Simulation summary

CdHg3Zn4Se8 (space group P3m1) was studied in LDA, where its conventional cell volume (16 atoms) equals 396.8 Å³. Within PBEsol, Mg2SnSiN4 (space group P21) is found to have a conventional cell volume of 194.4 Å³, a number of formula units Z of 2 and a volume per atom of 12.15 Å³. KZrS2 (space group R-3m) was studied in PBE, where its conventional cell volume (hexagonal axes) equals 272.3 Å³ and its number of formula units Z equals 3. CdCoTe2 (space group R3m) was studied in optB88-vdW (remark: not the ground state), where its conventional cell volume (hexagonal axes, 12 atoms) equals 353.3 Å³. Mg2NbN3 (space group C2/c) was studied in SevenNet-0 (machine-learned potential), where its conventional cell volume equals 302.8 Å³ and its number of formula units Z equals 4. CaRh2B2 (space group Fddd) was studied in r²SCAN, where its conventional cell volume (40 atoms) equals 574.4 Å³. wurtzite zinc monoxide was studied in r²SCAN, where its conventional cell volume (Z = 2) equals 47.07 Å³. V3Se (space group I-42m) was studied in r²SCAN, where its conventional cell volume (Z = 8) equals 436.2 Å³ and its volume per atom equals 13.63 Å³. hexagonal TbPdAl was studied in r²SCAN, where its conventional cell volume (9 atoms) equals 178.5 Å³. Within PBE, TiHfCN (space group P3m1) is found to have a conventional cell volume (4 atoms) of 45.96 Å³. Within SG4, Pb2AuI7 (space group P-1) is found to have a conventional cell volume of 381.6 Å³ and a number of formula units Z of 1. Within r²SCAN+U, SrY2NiO5 (space group Pnma) is found to have a conventional cell volume (36 atoms) of 477.0 Å³ and a volume per atom of 13.25 Å³.